First-principles data

Within DFT (r2SCAN), intermetallic Ti3ZnIn2 (P4/mmm, tetragonal) is found to have a Ti-3d N(E_F) per eV per Ti atom of 0.76, a Zn-3d N(E_F) per eV per Zn atom of 0.012, an In-5s N(E_F) per eV per In atom of 0.009 and an In-5p N(E_F) per eV per In atom of 0.10.

Within DFT (r2SCAN), zirconium thallium hydride (Zr6Tl2H) (Fm-3m, cubic) is found to have a Zr-4d N(E_F) per eV per Zr atom of 0.63, a Tl-6s N(E_F) per eV per Tl atom of 0.012, a Tl-6p N(E_F) per eV per Tl atom of 0.19 and a H-1s N(E_F) per eV per H atom of 0.003.

Within DFT (r2SCAN), La2Co2SnGeC (Cm) is found to have a La-5d N(E_F) per eV per La atom of 0.51, a La-4f N(E_F) per eV per La atom of 0.075, a Co-3d N(E_F) per eV per Co atom of 0.81, a Sn-5s N(E_F) per eV per Sn atom of 0.014, a Sn-5p N(E_F) per eV per Sn atom of 0.37 and a Ge-4s N(E_F) per eV per Ge atom of 0.017.

Within DFT (r2SCAN), indium titanium sulfide (InTiS2) (C2/m, monoclinic) is found to have an In-5s N(E_F) per eV per In atom of 0.095, an In-5p N(E_F) per eV per In atom of 0.39, a Ti-3d N(E_F) per eV per Ti atom of 1.25 and a S-3p N(E_F) per eV per S atom of 0.11.

Within DFT (r2SCAN), intermetallic Nb6VAu (Cmmm, orthorhombic) is found to have a Nb-4d N(E_F) per eV per Nb atom of 0.79, a V-3d N(E_F) per eV per V atom of 1.14 and an Au-5d N(E_F) per eV per Au atom of 0.29.

Within DFT (r2SCAN), intermetallic Zr4ZnAl (I422, tetragonal) is found to have a Zr-4d N(E_F) per eV per Zr atom of 0.78, a Zn-3d N(E_F) per eV per Zn atom of 0.013 and an Al-3p N(E_F) per eV per Al atom of 0.26.

Within DFT (r2SCAN), WMnRh6 (P4/mmm) is found to have a W-5d N(E_F) per eV per W atom of 0.40, a Mn-3d N(E_F) per eV per Mn atom of 0.37 and a Rh-4d N(E_F) per eV per Rh atom of 0.65.

Within DFT (r2SCAN), Ca2YHfAs4 (P2/m) is found to have a Ca-3d N(E_F) per eV per Ca atom of 0.15, an Y-4d N(E_F) per eV per Y atom of 0.15, a Hf-5d N(E_F) per eV per Hf atom of 0.14, an As-4s N(E_F) per eV per As atom of 0.004 and an As-4p N(E_F) per eV per As atom of 0.47.